Calculated properties

Calculations on BiTeO4 [#5] (at 300 K) with r2SCAN yield a lattice thermal conductivity (a) of 1.4 W/(m K), a lattice thermal conductivity (b) of 0.84 W/(m K) and a lattice thermal conductivity (c) of 1.0 W/(m K). Calculations on MoFeRuZn [F-43m] with r2SCAN yield a mean Bader basin volume (Mo) of 14.5 Å³, a mean Bader basin volume (Fe) of 11.8 Å³, a mean Bader basin volume (Ru) of 16.8 Å³ and a mean Bader basin volume (Zn) of 11.5 Å³. With PET-OMat-S (machine-learned potential), we obtain for Zn4Cu4Hf (100) [#139] (12.6 Å film) a surface energy of 1.36 J/m². With r2SCAN+rVV10, we obtain for AuNiBa3 [#12] a shear modulus of 8.3 GPa, a Young's modulus of 21.2 GPa, a Poisson ratio of 0.27, a density of 5.64 g/cm³, a hydrostatic bulk modulus of 14.0 GPa and a universal anisotropy index of 0.86. With r2SCAN, we obtain for Sn2Au9Ca3 [#71] a volume of 21.8 Å³ per atom. With r2SCAN, we obtain for Mn23C6 [#225] (remark: metallic, and in good metals electrons carry most of the heat) a bulk over shear modulus of 1.46, a longitudinal sound speed of 6.38 km/s, a transverse sound speed of 3.82 km/s, a mean sound speed of 4.22 km/s, a Debye temperature of 576 K and a minimum lattice thermal conductivity of 1.6 W/(m K). Calculations on AgV3 [#65] with HSE06 yield a lowest optical phonon at the zone centre (negative if imaginary) of 31.58 cm⁻¹. With r2SCAN, we obtain for Sc3AsTe2 [C2/m] an interband ε2 (3 eV) of 7.6 and an interband ε2 (5 eV) of 9.4.